Mg2BO3F (Pnma), N atom occupying an O lattice site (NO), 4c position, (x, y, z) = (0.24, 0.25, 0.0) by r²SCAN with HSE06 band edges → zero phonon line (electron capture at charge 0) 3.56 eV, relaxation energy (electron capture at charge 0) 1.59 eV, mean phonon energy (electron capture at charge 0) 87 meV, lower bound on the Huang Rhys factor (electron capture at charge 0) 18.3, emission peak if radiative (electron capture at charge 0) 1.97 eV
AlAuTe2 (Ibam), Te antisite on the Al site (TeAl) by r²SCAN+rVV10 with HSE06 band edges → zero phonon line (hole capture at charge -1) 0.89 eV, relaxation energy (hole capture at charge -1) 0.21 eV, mean phonon energy (hole capture at charge -1) 13 meV, classical barrier to nonradiative capture (hole capture at charge -1) 0.55 eV, emission peak if radiative (hole capture at charge -1) 0.68 eV, emission width at 300 K (hole capture at charge -1) 0.25 eV
2H-tungsten diselenide (P63/mmc), Sn atom occupying a W lattice site (SnW) by r²SCAN+rVV10 with HSE06 band edges → zero phonon line (electron capture at charge 0) 0.95 eV, relaxation energy (electron capture at charge 0) 0.06 eV, emission peak if radiative (electron capture at charge 0) 0.89 eV, emission width at 300 K (electron capture at charge 0) 0.13 eV
Ba3Zr2O7 (I4/mmm), Al on Zr's site by r²SCAN with HSE06 band edges (remark: further charges may be stable) → zero phonon line (electron capture at charge 0) 3.52 eV, relaxation energy (electron capture at charge 0) 1.12 eV, mean phonon energy (electron capture at charge 0) 52 meV, lower bound on the Huang Rhys factor (electron capture at charge 0) 21.5, classical barrier to nonradiative capture (electron capture at charge 0) 1.29 eV, emission peak if radiative (electron capture at charge 0) 2.40 eV